Simulation summary

Ag2GeTe4Zn in I-4, (110) surface, top layer AgGeTe2, then Te, from the bulk band edges by HSE -> conduction band minimum below the vacuum level 4.0 eV
O6Sn5 in P2_1/c, (100) surface, top layer Sn, then O, O, Sn and O, from the bulk band edges by HSE -> conduction band minimum below the vacuum level 3.0 eV
Br5NiRb2 in I4mm, (100) surface, slab thickness = 14.9 Å by r²SCAN -> conduction band minimum below the vacuum level 5.8 eV
iron(III) selenate in P2_1/c, (10-1) surface, top layer 3 O, then O, Se and O, from the bulk band edges by r2SCAN+U -> conduction band minimum below the vacuum level 7.4 eV
β-vanadium pentoxide, (10-2) surface, top layer a half layer of O, then O (out of VO), O, V, V (out of VO), a half layer of O and O, from the bulk band edges by r2SCAN+rVV10 -> conduction band minimum below the vacuum level 7.4 eV; vs experiment: V2O5 (Pmmn): surface electron affinity = 6.46 eV
CsCu5Se3 in Pmma, (100) surface, 14.9 Å film by r²SCAN -> conduction band minimum below the vacuum level 4.1 eV
OS2Tm2 in P2_1/c, (100) surface, top layer S, then Tm, from the bulk band edges by HSE (remark: 4f levels left out) -> conduction band minimum below the vacuum level 2.1 eV
Ba4Hf3S10 in I4/mmm, (001) surface, top layer S, then Ba, from the bulk band edges by r2SCAN+rVV10 -> conduction band minimum below the vacuum level 3.5 eV
Rb2TeO2F4, (110) film, about 10 Å thick ({10-10} on the underlying hexagonal axes), with Tl for the outermost Rb by HISS -> conduction band minimum below the vacuum level 2.6 eV